Computed values

Formula & Space group & System & Functional & Remark & Result \\
\hline
Ti8Ge & I4/mmm & - & GGA-PBEsol & - & ΔE$_f$ -0.19 eV/atom \\
HfTaCu2Si4 & P4mm & - & r²SCAN & - & Fermi-level DOS including spin-orbit effects 0.15 per eV per atom; spin-orbit-corrected cohesive energy E$_{coh}$ 5.41 eV/atom \\
orthorhombic Ta$_{13}$W$_3$ & Amm2 & - & r²SCAN & - & imaginary part of the dielectric constant due to interband transitions at 0.5 eV 60; imaginary part of the dielectric constant due to interband transitions at 0.75 eV 20; imaginary part of the dielectric constant due to interband transitions at 1 eV 9.7; imaginary part of the dielectric constant due to interband transitions at 1.25 eV 8.4; imaginary part of the dielectric constant due to interband transitions at 1.5 eV 8.9; imaginary part of the dielectric constant due to interband transitions at 2 eV 12 \\
CuPt-ordered AsGa$_2$P & - & p-type transport & HSE06 + spin-orbit coupling & - & Seebeck coefficient (1e+18 cm⁻³ doping, 600 K) 533 uV/K; Seebeck coefficient (1e+19 cm⁻³ doping, 600 K) 341 uV/K; Seebeck coefficient (1e+20 cm⁻³ doping, 600 K) 179 uV/K; Seebeck coefficient (1e+21 cm⁻³ doping, 600 K) 75 uV/K \\
monoclinic AuMg$_8$Pt$_2$ & C2/m & - & r²SCAN & - & modulus of rigidity 26.5 GPa; elastic modulus (E) 69.8 GPa; Poisson ratio (ν) 0.32; theoretical density 6.24 g/cm³; bulk modulus under hydrostatic loading 59.4 GPa; A$_U$ 1.2 \\
amorphous Zn0.6Al0.4O0.73N0.31 on 4H-SiC & - & - & r²SCAN with hybrid band edges & a learned potential made the glass & valence band offset (barrier for holes) 1.279 eV \\
monoclinic CaLa$_7$O$_{24}$Sc$_8$ & Pm & - & HSE & - & maximum absolute local magnetic moment on O (atomic-sphere integration) 0.12 Bohr magnetons \\
CuAs2O6 & C2/m & - & HSE & - & maximum absolute local magnetic moment on Cu (atomic-sphere integration) 0.81 Bohr magnetons \\
monoclinic FrH$_2$N & P2$_1$/m & - & r²SCAN & - & n-type DOS effective mass 0.33 m_e; N$_c$ at room temperature 4.8e+18 cm⁻³; spacing of the two lowest CBs 1.28 eV; effective hole mass 1.8 m_e; m$_{dh}$* 1.9 m_e; N$_v$ at room temperature 6.8e+19 cm⁻³ \\
rhombohedral FeMn$_2$NbO$_6$ & R3 & - & r²SCAN+U & - & theoretical E$_g$ (nonpolar reference) 1.86 eV \\
rhombohedral AlIn$_6$Mg$_{12}$ & R$\bar{3}$ & - & r²SCAN & - & mean Bader atomic volume of magnesium 9.8 Å3; mean Bader atomic volume of indium 49.2 Å3; mean Bader atomic volume of aluminum 33.6 Å3 \\
cubic Ba$_2$IrO$_6$Sc & Fm$\bar{3}$m & - & r²SCAN & - & modulus of rigidity 93 GPa; elastic modulus (E) 234 GPa \\